Simulation summary

Crystal, Symmetry, Method, Result
ZrPdGe, P-6m2, HSE06, conventional cell volume 51.16 Å³; number of formula units Z 1; volume per atom 17.05 Å³
rhombohedral NbTiHf₂N₄, #160, PBEsol, "conventional cell volume (hexagonal axes, Z = 3) 255.0 Å³"
hexagonal CuBa₂Te₃, #174, PBEsol, conventional cell volume 282.5 Å³; number of formula units Z 1; volume per atom 47.08 Å³
TiNbW2N4, Amm2, r²SCAN, conventional cell volume (Z = 2) 162.4 Å³; volume per atom 10.15 Å³
monoclinic Ta₃Sc₂C₄, #12, PBEsol, conventional cell volume 225.5 Å³; number of formula units Z 2
trigonal AlRuW, #151, r²SCAN+D3(BJ)+SOC, conventional cell volume 129.5 Å³; number of atoms in the cell 9
monoclinic CrBe₂F₆, #12, r²SCAN+U, conventional cell volume (36 atoms) 495.7 Å³
WAs2, C2/m, r²SCAN, conventional cell volume (Z = 4) 204.1 Å³
TiRh3, Pm-3m, SCAN, conventional cell volume 55.12 Å³; number of atoms in the cell 4; volume per atom 13.78 Å³
orthorhombic Au₂Ag₂CaSrSi₄, #21, HSE06, conventional cell volume 390.1 Å³; number of formula units Z 2
orthorhombic MoYB₄, #65, r²SCAN, conventional cell volume (24 atoms) 254.2 Å³
cubic ZrSc₃O, #221, rSCAN, conventional cell volume 92.31 Å³; number of formula units Z 1
Cu4O3, I41/amd, r²SCAN, conventional cell volume (28 atoms) 331.2 Å³
trigonal Hg₆SSe₃Te₂, #156, r²SCAN, conventional cell volume (12 atoms) 372.4 Å³
triclinic NbZnLaBaO₆, #1, PBEsol, conventional cell volume (Z = 1) 130.2 Å³
Pt2CuSn4, R-3m, r²SCAN, "conventional cell volume (hexagonal axes, 21 atoms) 438.7 Å³"
hexagonal Rh₂Rb₃Br₉, #194, r²SCAN+rVV10, conventional cell volume (28 atoms) 840.8 Å³
orthorhombic TiBa₂O₄, #42, r²SCAN, conventional cell volume 430.6 Å³; number of atoms in the cell 28
tetragonal TaY₄N₅, #79, r²SCAN, conventional cell volume (Z = 2) 273.8 Å³
cubic W₃Ta₅, #229, r²SCAN+D3(BJ)+SOC, conventional cell volume 270.1 Å³; number of formula units Z 2
Cu2GeSiAs4, I-42m, HSE06, conventional cell volume (16 atoms) 331.8 Å³; volume per atom 20.74 Å³
ErPt3, Pm-3m, MS2, conventional cell volume (4 atoms) 65.36 Å³
CsCl-type FeTi, -, PBEsol, conventional cell volume 24.81 Å³; number of formula units Z 1
LiGdSe2, I41/amd, r²SCAN, conventional cell volume (Z = 4) 383.5 Å³
monoclinic ZrSc₂Te₄, #12, r²SCAN, conventional cell volume (Z = 2) 401.7 Å³
rhombohedral HfBaP₂, #166, OFR2, conventional cell volume (hexagonal axes) 286.2 Å³; number of formula units Z 3
Ag2Cu3InSn2, Pm, PBE, conventional cell volume 150.4 Å³; number of atoms in the cell 8
rhombohedral PaCe₃Na₃S₈, #166, r²SCAN+rVV10, conventional cell volume (hexagonal axes) 1166 Å³; number of formula units Z 3
rhombohedral TiScN₂, #166, r²SCAN, "conventional cell volume (hexagonal axes, Z = 6) 247.9 Å³"
monoclinic Hf₄SiGe₃, #6, PET-MAD-S 1.6 (machine-learned potential), conventional cell volume 142.4 Å³; number of atoms in the cell 8
SiS, Cmc21, r²SCAN+rVV10, conventional cell volume 176.6 Å³; number of atoms in the cell 8; volume per atom 22.07 Å³
orthorhombic PdTl₂Te₂, #55, r²SCAN+rVV10, conventional cell volume 291.7 Å³; number of formula units Z 2